## HfTi4N4 (space group I4/m), Cl_i center
r²SCAN results
interstitial chlorine binding energy: -0.70 eV
ΔV_rel(Cl_i): 10.8 Å3
change in total magnetization of the cell upon insertion of one Cl atom: 0.00 μB